DFT results

We ran r²SCAN on Ta36SnSi17C18 [No. 187] and found that its total magnetic moment per formula unit is 0.00 μB.

We ran r²SCAN+U on Cu2FeRh3O7 [No. 194] (remark: the magnetic order is undecided) and found that its net magnetic moment per formula unit is 0.00 μB.

We ran HSE06 on CrRh2Sn [No. 139] and found that its net magnetic moment per formula unit is 0.00 μB.

When Fe3IrO6 [Pc] is calculated with r²SCAN, the magnetic moment per formula unit is 0.00 μB.

We ran r²SCAN on Zr5Sb3As [No. 193] and found that its magnetic moment is 0.00 μB per formula unit.

We ran r²SCAN on Hf4NiAl2 [No. 65] and found that its net magnetic moment is 0.00 μB/formula unit.

When Ca5Ir2ICl [No. 140] is calculated with PBEsol, the magnetic moment is 0.00 μB/formula unit.

We ran r²SCAN on Ba2SrV2O8 [No. 166] and found that its magnetic moment is 0.00 μB per formula unit.

When RhCo4 [No. 166] is calculated with r²SCAN (remark: another spin order may be lower), the total magnetic moment is 8.20 μB per formula unit.

We ran PBE on bismuth(III) iodide (BiI3) [No. 148] and found that its total spin moment per formula unit is 0.00 μB.

When Co2Pd6Cu [No. 187] is calculated with r²SCAN, the net moment is 0.00 μB/formula unit.

When Mn2Au5Si [No. 55] is calculated with PBEsol (remark: another spin order may be lower), the total spin moment per formula unit is 8.30 μB.

When Na3AlAs2 [No. 72] is calculated with r²SCAN, the total magnetic moment per formula unit is 0.00 μB.

We ran LDA on Mn4Pt2Pd2CoNi3 [I4mm] (remark: another spin order may be lower) and found that its net moment per formula unit is 16.83 μB.

When SrMn2Sb2 [No. 164] is calculated with PBEsol (remark: not the ground state), the magnetic moment is 6.64 μB per formula unit.

When Hf2VN3 [No. 71] is calculated with PBEsol, the magnetic moment per formula unit is 1.14 μB.

We ran r²SCAN on MnCo4Ni5 [No. 65] and found that its net magnetic moment is 14.63 μB/formula unit.

When CsAlBi4 [No. 62] is calculated with r²SCAN+rVV10, the net moment per formula unit is 0.00 μB.

When Li3BiSe2Br2 [No. 166] is calculated with r²SCAN+D4, the magnetic moment per formula unit is 0.00 μB.

When CsHgP [No. 63] is calculated with r²SCAN+rVV10, the total spin moment is 0.00 μB/formula unit.

We ran r²SCAN on Li2Cu3Be [R-3m] and found that its net magnetic moment per formula unit is 0.00 μB.

When TiFeCoSi [F-43m] is calculated with r²SCAN (remark: other calculations of this phase find no net moment), the magnetic moment per formula unit is 1.00 μB.

We ran r²SCAN on Ag2Zn3SiAs4 [No. 51] and found that its magnetic moment is 0.00 μB per formula unit.

When spinel tritin tetranitride [No. 227] is calculated with r²SCAN+rVV10, the net moment is 0.00 μB per formula unit.

We ran r²SCAN on Fe2NiZnP [No. 123] (remark: not the ground state) and found that its total spin moment is 5.09 μB per formula unit.

When Mo3Mn5 [No. 123] is calculated with MVS (remark: doubtful; another spin order may be lower), the net moment is 9.69 μB per formula unit.

When HfTi2VO8 [No. 3] is calculated with LDA (remark: another spin order may be lower), the magnetic moment is 0.94 μB/formula unit.

When K2RuBr6 [No. 12] is calculated with HSE06 (remark: other calculations of this phase find no net moment), the net magnetic moment per formula unit is 2.00 μB.

When NaCaTmS3 [No. 44] is calculated with r²SCAN+rVV10 (remark: 4f moments left out), the magnetic moment is 0.00 μB per formula unit.

When CsRbNp2Cu2S6 [Amm2] is calculated with r²SCAN (remark: another spin order may be lower), the magnetic moment is 6.0 μB per formula unit.

We ran r²SCAN on Mn2ThO6 [No. 162] and found that its net magnetic moment is 0.00 μB/formula unit.

When Ca5Rh2 [C2/c] is calculated with r²SCAN, the total spin moment is 0.00 μB per formula unit.